MnIn2F8 [C2/m] / r²SCAN+U / field gradient Vzz (Mn): -5.61 ×10²¹ V/m² / field gradient's asymmetry (Mn): 0.95 / quadrupole coupling size (Mn): 44.7 MHz / highest NQR line (Mn): 11.9 MHz / field gradient Vzz (In): -8.76 ×10²¹ V/m² / field gradient's asymmetry (In): 0.29
CaNiSn₄ [Cmcm] / r2SCAN / field gradient Vzz (Ca): -1.16 ×10²¹ V/m² / field gradient's asymmetry (Ca): 1 / quadrupole coupling size (Ca): 1.15 MHz / highest NQR line (Ca): 0.220 MHz / field gradient Vzz (Ni): 0.79 ×10²¹ V/m² / field gradient's asymmetry (Ni): 0.12
hexagonal Y₃Ge₅ [P6̄2c] / r2SCAN / field gradient Vzz (Y): 3.79 ×10²¹ V/m² / field gradient's asymmetry (Y): 0.95
Sc₂RuCu [P4/mmm] / r2SCAN / field gradient Vzz (Sc): 0.68 ×10²¹ V/m² / field gradient's asymmetry (Sc): 0.00 / quadrupole coupling size (Sc): 3.61 MHz / highest NQR line (Sc): 0.773 MHz / field gradient Vzz (Ru): 6.15 ×10²¹ V/m² / field gradient's asymmetry (Ru): 0.00
Ti₃NbC₂As₂ [P3m1] / r2SCAN / field gradient Vzz (Nb): -0.50 ×10²¹ V/m² / field gradient's asymmetry (Nb): 0.00 / quadrupole coupling size (Nb): 3.84 MHz / highest NQR line (Nb): 0.640 MHz
bismuth diselenide (BiSe₂) [C2/m] / r²SCAN+rVV10 / field gradient Vzz (Bi): -22.3 ×10²¹ V/m² / field gradient's asymmetry (Bi): 0.01 / quadrupole coupling size (Bi): 228 MHz / highest NQR line (Bi): 38.0 MHz
ErAgTe₂ [P4̄2₁m] / r²SCAN+rVV10 / field gradient Vzz (Ag): 4.43 ×10²¹ V/m² / field gradient's asymmetry (Ag): 0.00 / field gradient Vzz (Te): 11.8 ×10²¹ V/m² / field gradient's asymmetry (Te): 0.92
Mg₃RuPd₂In₃ [P6̄2m] / r2SCAN / field gradient Vzz (In): -12.6 ×10²¹ V/m² / field gradient's asymmetry (In): 0.04 / quadrupole coupling size (In): 234 MHz / highest NQR line (In): 39.1 MHz
HfV₂ [P6₃/mmc] / r2SCAN / field gradient Vzz (Hf): 5.52 ×10²¹ V/m² / field gradient's asymmetry (Hf): 0.45 / quadrupole coupling size (Hf): 450 MHz / highest NQR line (Hf): 94.3 MHz
Fr₂MnF₅ [P4/mmm] / r²SCAN+U / field gradient Vzz (Fr): 28.3 ×10²¹ V/m² / field gradient's asymmetry (Fr): 0.46 / field gradient Vzz (Mn): -5.14 ×10²¹ V/m² / field gradient's asymmetry (Mn): 0.00 / quadrupole coupling size (Mn): 41.0 MHz / highest NQR line (Mn): 12.3 MHz
K₂AlH₄F [P4/mmm] / r2SCAN / field gradient Vzz (K): 1.44 ×10²¹ V/m² / field gradient's asymmetry (K): 0.12 / quadrupole coupling size (K): 2.09 MHz / highest NQR line (K): 1.05 MHz / field gradient Vzz (Al): 5.23 ×10²¹ V/m² / field gradient's asymmetry (Al): 0.00
La₄MgZn₂ [R3̄m] / r2SCAN / field gradient Vzz (Mg): -0.44 ×10²¹ V/m² / field gradient's asymmetry (Mg): 0.00 / quadrupole coupling size (Mg): 2.09 MHz / highest NQR line (Mg): 0.628 MHz / field gradient Vzz (Zn): -0.76 ×10²¹ V/m² / field gradient's asymmetry (Zn): 0.00
potassium selenocyanate (KSeCN) [P2₁/c] / r²SCAN+rVV10 / field gradient Vzz (K): -1.10 ×10²¹ V/m² / field gradient's asymmetry (K): 0.66 / quadrupole coupling size (K): 1.60 MHz / highest NQR line (K): 0.855 MHz / field gradient Vzz (C): -3.46 ×10²¹ V/m² / field gradient's asymmetry (C): 0.05
Sr₃CuRhO₆ [C2/c] / r2SCAN / field gradient Vzz (Cu): -6.41 ×10²¹ V/m² / field gradient's asymmetry (Cu): 0.27 / quadrupole coupling size (Cu): 34.1 MHz / highest NQR line (Cu): 17.2 MHz / field gradient Vzz (Rh): -13.9 ×10²¹ V/m² / field gradient's asymmetry (Rh): 0.47
Ca₂CrNi₃P₄ [P4̄m2] / r2SCAN / field gradient Vzz (Ca): 0.45 ×10²¹ V/m² / field gradient's asymmetry (Ca): 0.28 / quadrupole coupling size (Ca): 0.448 MHz / highest NQR line (Ca): 0.095 MHz / field gradient Vzz (Cr): -1.36 ×10²¹ V/m² / field gradient's asymmetry (Cr): 0.00
Rb3Ag2CdCl9 [P-3m1] / r²SCAN+rVV10 / field gradient Vzz (Ag): -0.25 ×10²¹ V/m² / field gradient's asymmetry (Ag): 0.00 / field gradient Vzz (Cd): -0.54 ×10²¹ V/m² / field gradient's asymmetry (Cd): 0.00
Mn₂ZnAl [P4/mmm] / r2SCAN / field gradient Vzz (Mn): 3.41 ×10²¹ V/m² / field gradient's asymmetry (Mn): 0.12 / quadrupole coupling size (Mn): 27.2 MHz / highest NQR line (Mn): 8.14 MHz / field gradient Vzz (Zn): -3.57 ×10²¹ V/m² / field gradient's asymmetry (Zn): 0.00
apatite-type Sr₅(AsO₄)₃F / r2SCAN / field gradient Vzz (As): 0.57 ×10²¹ V/m² / field gradient's asymmetry (As): 0.43 / quadrupole coupling size (As): 4.27 MHz / highest NQR line (As): 2.20 MHz / field gradient Vzz (F): -1.10 ×10²¹ V/m² / field gradient's asymmetry (F): 0.00
BaSb₂Te₄ [Fdd2] / r²SCAN+rVV10 / field gradient Vzz (Ba): -3.85 ×10²¹ V/m² / field gradient's asymmetry (Ba): 0.61 / quadrupole coupling size (Ba): 21.9 MHz / highest NQR line (Ba): 11.6 MHz / field gradient Vzz (Sb): -11.3 ×10²¹ V/m² / field gradient's asymmetry (Sb): 0.50
KSnMoF₆ [P3] / r²SCAN+U / field gradient Vzz (K): -0.55 ×10²¹ V/m² / field gradient's asymmetry (K): 0.00 / quadrupole coupling size (K): 0.806 MHz / highest NQR line (K): 0.403 MHz / field gradient Vzz (Sn): -13.0 ×10²¹ V/m² / field gradient's asymmetry (Sn): 0.00
ScZr₂ [C2/m] / r2SCAN / field gradient Vzz (Sc): 2.42 ×10²¹ V/m² / field gradient's asymmetry (Sc): 0.74 / quadrupole coupling size (Sc): 12.9 MHz / highest NQR line (Sc): 2.60 MHz
Y₅MgRh₄ [P4/mmm] / r2SCAN / field gradient Vzz (Mg): 0.65 ×10²¹ V/m² / field gradient's asymmetry (Mg): 0.00 / quadrupole coupling size (Mg): 3.10 MHz / highest NQR line (Mg): 0.931 MHz
CsI₄ [P2₁/c] / r²SCAN+rVV10 / field gradient Vzz (Cs): -2.00 ×10²¹ V/m² / field gradient's asymmetry (Cs): 0.25 / quadrupole coupling size (Cs): 0.166 MHz / highest NQR line (Cs): 0.035 MHz
La₂Rh₃PtGe₄ [P4̄m2] / r2SCAN / field gradient Vzz (La): 3.76 ×10²¹ V/m² / field gradient's asymmetry (La): 0.05 / quadrupole coupling size (La): 18.7 MHz / highest NQR line (La): 4.02 MHz
Y₅PtAg₂ [Pbam] / r2SCAN / field gradient Vzz (Ag): 10.4 ×10²¹ V/m² / field gradient's asymmetry (Ag): 0.83
Ca2PO3N [Pnma] / r2SCAN / field gradient Vzz (P): -5.28 ×10²¹ V/m² / field gradient's asymmetry (P): 0.19 / field gradient Vzz (N): 2.45 ×10²¹ V/m² / field gradient's asymmetry (N): 0.51 / quadrupole coupling size (N): 1.21 MHz / highest NQR line (N): 1.06 MHz
monostrontium ruthenate (SrRuO₃) [C222₁] / r2SCAN / field gradient Vzz (Ru): 6.09 ×10²¹ V/m² / field gradient's asymmetry (Ru): 0.37 / quadrupole coupling size (Ru): 67.7 MHz / highest NQR line (Ru): 19.8 MHz
RbLiWS₄ [P2₁/m] / r²SCAN+rVV10 / field gradient Vzz (Rb): -1.18 ×10²¹ V/m² / field gradient's asymmetry (Rb): 0.53 / quadrupole coupling size (Rb): 3.82 MHz / highest NQR line (Rb): 2.00 MHz / field gradient Vzz (Li): -0.086 ×10²¹ V/m² / field gradient's asymmetry (Li): 0.20
V2Rh9Pt [P4/mmm] / r2SCAN / field gradient Vzz (V): -0.40 ×10²¹ V/m² / field gradient's asymmetry (V): 0.00 / quadrupole coupling size (V): 0.506 MHz / highest NQR line (V): 0.108 MHz
ScHfAu₆ [Pmm2] / r2SCAN / field gradient Vzz (Sc): 0.52 ×10²¹ V/m² / field gradient's asymmetry (Sc): 0.84 / quadrupole coupling size (Sc): 2.79 MHz / highest NQR line (Sc): 0.552 MHz
Y₂MgSe₃ [I4/mmm] / r2SCAN / field gradient Vzz (Y): 2.88 ×10²¹ V/m² / field gradient's asymmetry (Y): 0.00 / field gradient Vzz (Mg): -0.12 ×10²¹ V/m² / field gradient's asymmetry (Mg): 0.00 / quadrupole coupling size (Mg): 0.576 MHz / highest NQR line (Mg): 0.173 MHz
CrNiRh [Imm2] / r2SCAN / field gradient Vzz (Cr): -1.53 ×10²¹ V/m² / field gradient's asymmetry (Cr): 0.52 / quadrupole coupling size (Cr): 5.56 MHz / highest NQR line (Cr): 2.90 MHz / field gradient Vzz (Ni): -0.85 ×10²¹ V/m² / field gradient's asymmetry (Ni): 0.47